Computed values

We ran PBEsol on InSnTe2 (space group P4/mmm) and found that its formation energy per atom is -0.3 eV/atom.
We ran r2SCAN on GaAl4P5 (space group I-4m2) and found that its cell volume per atom is 20 Å^3/atom.
We ran r2SCAN on Pb₂(SeO₄)F₂ (space group C2/c) and found that its static dielectric constant κ is 28.
When LuGaO₃ (space group Pm3̄m) is calculated with PBEsol, the cell volume per atom is 11 Å^3/atom.
We ran r2SCAN on Li₂MnPtO₆ (space group C2) and found that its Mn magnetic moment is 2.34 μ_B and its Pt magnetic moment is -0.47 μ_B.
We ran r²SCAN with HSE06 band edges on a Mn dopant on an Y site in Gd2S3-type yttria (site 4c at 0.26 0.25 0.95) (remark: further charges may be stable) and found that its unpaired-electron count n_unp at a net charge of +3 is 1, its unpaired-electron count n_unp at a net charge of +2 is 2, its unpaired-electron count n_unp at a net charge of +1 is 3, its unpaired-electron count n_unp at a net charge of 0 is 4 and its unpaired-electron count n_unp at a net charge of -1 is 5.
We ran r2SCAN on ZnAl₂S₄ (space group I4̄) and found that its Zn 3d orbital occupancy per atom is 10, its occupied Zn 3d band center relative to the valence band maximum is -5.81 eV, its Al 3p orbital occupancy per atom is 1.6, its S 3p orbital occupancy per atom is 4.9 and its occupied S 3p band center relative to the valence band maximum is -2.10 eV.
When C11H9FN2O5 (space group P-1) is calculated with r²SCAN+rVV10, the DOS effective mass m_d* of the conduction band is 6.9 mₑ, the effective density of states for electrons at T = 300 K is 4.5e+20 per cm³, the energy offset of the second conduction band from the first is 0.02 eV, the hole effective mass m_h* is 12 mₑ, the hole density-of-states effective mass is 14 mₑ and the effective density of states in the valence band at 300 K is 1.4e+21 per cm³.
We ran r²SCAN+rVV10 and r²SCAN on Ba2YGaTe5 (space group Cmc21) and found that its band center of the strongest IR absorption is 136 cm⁻¹, its IR intensity of the most intense mode is 416 km/mol, its total integrated IR intensity is 1643 km/mol and its highest polar LO phonon frequency is 233 cm⁻¹.
When MgPd3Au4 (space group C222) is calculated with r2SCAN, the imaginary dielectric function ε_2 (interband only) at 0.5 eV is 69, the imaginary dielectric function ε_2 (interband only) at 0.75 eV is 34, the imaginary dielectric function ε_2 (interband only) at 1 eV is 29, the imaginary dielectric function ε_2 (interband only) at 1.25 eV is 20, the imaginary dielectric function ε_2 (interband only) at 1.5 eV is 18 and the imaginary dielectric function ε_2 (interband only) at 2 eV is 16.
We ran HSE06 on Mg₃Fe₄V₆O₂₄ (space group P1̄) and found that its max abs(m) in Fe atomic spheres is 4.00 μ_B.
We ran r2SCAN on GaGeO3 (space group P21/c) and found that its crystallographic density D_x is 5.35 g cm⁻³, its decomposition energy ΔE_d (compound minus competing phases) is 132 meV atom⁻¹ and its cohesive energy per atom is 4.78 eV/atom.
We ran r2SCAN on ordered Zr₃In₀.₅Al₀.₅ (space group P4/mmm) and found that its electric field gradient V_zz at In is 1.14 ×10²¹ V/m², its indium electric field gradient (EFG) asymmetry parameter is 0.00, its In NQCC (absolute value) is 21.2 MHz, its maximum indium nuclear quadrupole resonance (NQR) frequency is 3.53 MHz, its electric field gradient V_zz at Al is -0.21 ×10²¹ V/m² and its aluminum electric field gradient (EFG) asymmetry parameter is 0.00.
We ran r²SCAN with HSE06 band edges on a vacant B site (Va_B) in Ag₃BO₃ (space group R3̄c) (chemical potentials set by the host's decomposition products) and found that its midgap formation energy is 2.71 eV.
We ran r2SCAN on Ba₃MgRu₂O₉ (space group P6₃/mmc) and found that its DOS effective mass m_d* of the conduction band is 7.9 mₑ, its effective density of states for electrons at T = 300 K is 5.6e+20 per cm³, its energy separation to the next conduction band of the same spin is 0.00 eV, its hole effective mass m_h* is 4.2 mₑ, its hole density-of-states effective mass is 7.2 mₑ and its effective density of states in the valence band at 300 K is 4.8e+20 per cm³.
We ran r2SCAN on Zr₅BBi₃ (space group P6₃/mcm) and found that its plasma frequency ω_p is 2.27 eV, its rms Fermi velocity ⟨v_F²⟩^(1/2) is 3.69 ×10⁵ m/s, its interconnect figure of merit ρλ is 37.5 ×10⁻¹⁶ Ω m², its lowest plasma frequency ω_p is 1.94 eV, its largest principal value of ω_p is 2.81 eV and its ρλ product along the best axis is 24.6 ×10⁻¹⁶ Ω m².
When Ti₅Zn₂Sn (space group I4/mmm) is calculated with r2SCAN, the DOS(E_F) (with SOC) is 0.64 per eV per atom.
When recoil-free γ-ray resonance absorption by ruthenium-99 in Sc₅HfRu₆ (space group Immm) is calculated with r2SCAN, the mean isomer shift δ with respect to metallic ruthenium is -0.11 mm/s.
We ran r2SCAN on SbInO₃ (space group R3c) (remark: doubtful; without LO-TO splitting) and found that its ω_max(Γ) is 722 cm⁻¹.
We ran r2SCAN on K₄Fe₂O₅ (space group P2₁/c) and found that its average iron spin moment with its induced spin polarisation included is 4.7 μ_B.
When Ta5Ge3B (space group P63/mcm) is calculated with r2SCAN, the nearest-neighbour Ta–B distance is 2.30 Å, the first-neighbor distance r(Ta–Ta) is 2.66 Å and the nearest-neighbour Ta–Ge distance is 2.69 Å.
When Nb₄AuC₂As (space group P6̄m2) is calculated with r2SCAN, the real part ε_1 of the complex permittivity for 633 nm light is -2.2 and the imaginary part of the dielectric constant at a wavelength of 633 nm is 20.
We ran HSE06 on Pt2Te (space group C2/m) and found that its calculated E_g is 0.0 eV.
When CsCl-type YRh is calculated with r2SCAN, the total magnetic moment per atom is 0.0 μB/atom.